Calculated properties

With r2SCAN meta-GGA, we obtain for Al$_9$Hf$_2$Rh$_3$ [C2/c, monoclinic] a volume of the conventional unit cell (56 atoms) of 869.1 Å³ and a volume per atom of 15.52 Å³.
Calculations on SrN [C2/m] with SOGGA yield a volume of the conventional unit cell of 331.0 Å³ and a number of formula units Z of 8.
With r2SCAN meta-GGA, we obtain for Li2Ge2O5 [Ccc2] a volume of the conventional unit cell (Z = 4) of 451.1 Å³.
Calculations on STi$_2$Zr [Cmc2$_1$, orthorhombic] with r2SCAN meta-GGA yield a volume of the conventional unit cell (16 atoms) of 267.4 Å³.
Calculations on InLi$_3$O$_8$V$_2$ [R3, rhombohedral] with r2SCAN meta-GGA yield a volume of the conventional unit cell (hexagonal axes, 126 atoms) of 1680 Å³ and a volume per atom of 13.33 Å³.
With r2SCAN meta-GGA, we obtain for ThHfN2Se [P21/m] a volume of the conventional unit cell (10 atoms) of 203.8 Å³ and a volume per atom of 20.38 Å³.
Calculations on TeZr [Fm$\bar{3}$m, cubic] with vdW-DF-cx yield a volume of the conventional unit cell of 200.4 Å³, a number of atoms in the cell of 8 and a volume per atom of 25.05 Å³.
Calculations on ScGe2SbTe5 [Cm] with PET-OMat-S (machine-learned potential) yield a volume of the conventional unit cell of 561.7 Å³ and a number of formula units Z of 2.
Calculations on Cu$_2$GaSe$_4$V [I$\bar{4}$, tetragonal] with DFT (PBEsol) yield a volume of the conventional unit cell of 342.1 Å³ and a number of atoms in the cell of 16.
Calculations on AgCuO4 [Amm2] with DFT (PBEsol) yield a volume of the conventional unit cell (12 atoms) of 125.0 Å³ and a volume per atom of 10.42 Å³.
Calculations on BiLiSe$_2$ [P4mm, tetragonal] with DFT (PBE) yield a volume of the conventional unit cell (Z = 1) of 102.7 Å³.
With DFT (PBEsol), we obtain for Nb$_2$Pt [P4/nmm, tetragonal] a volume of the conventional unit cell (Z = 2) of 100.9 Å³.
Calculations on Hf$_2$O$_8$SiZr [C222, orthorhombic] with DFT (PBEsol) yield a volume of the conventional unit cell of 299.4 Å³, a number of formula units Z of 2 and a volume per atom of 12.47 Å³.
Calculations on Sn2PbSi5 [Pm] with SevenNet-0 (machine-learned potential) yield a volume of the conventional unit cell of 212.6 Å³ and a number of formula units Z of 1.
With r2SCAN+rVV10, we obtain for B$_2$CaO$_6$Zn$_2$ [P$\bar{3}$, trigonal] a volume of the conventional unit cell of 128.7 Å³, a number of atoms in the cell of 11 and a volume per atom of 11.70 Å³.
Calculations on I$_2$N$_2$NbY [C2/m, monoclinic] with r2SCAN+D4 yield a volume of the conventional unit cell of 612.0 Å³, a number of formula units Z of 4 and a volume per atom of 25.50 Å³.
With r2SCAN+rVV10, we obtain for Cu$_3$O$_5$Sr$_2$ [Cmmm, orthorhombic] a volume of the conventional unit cell (Z = 2) of 259.6 Å³.
Calculations on pyrite-type IrS$_2$ with PBE+D3(BJ) yield a volume of the conventional unit cell (Z = 4) of 184.1 Å³.
With r2SCAN0, we obtain for Al$_3$Pt$_2$ [P$\bar{3}$m1, trigonal] a volume of the conventional unit cell (5 atoms) of 78.55 Å³ and a volume per atom of 15.71 Å³.
With PET-MAD-S 1.6 (machine-learned potential), we obtain for CsF$_3$Ta [P6$_3$/mmc, hexagonal] a volume of the conventional unit cell (Z = 2) of 182.4 Å³ and a volume per atom of 18.24 Å³.
Calculations on 2H-S$_2$W [P6$_3$/mmc, hexagonal] with r2SCAN+D3(BJ) yield a volume of the conventional unit cell (Z = 2) of 107.8 Å³.
Calculations on Cs$_2$H$_6$IrK [Fm$\bar{3}$m, cubic] with HSE06 hybrid DFT yield a volume of the conventional unit cell (40 atoms) of 696.8 Å³.
Calculations on CdAl4As4Te [R3m] with AM05 yield a volume of the conventional unit cell (hexagonal axes) of 746.8 Å³ and a number of atoms in the cell of 30.
With DFT (PBE), we obtain for B2 AuZn [Pm$\bar{3}$m, cubic] a volume of the conventional unit cell (2 atoms) of 32.34 Å³.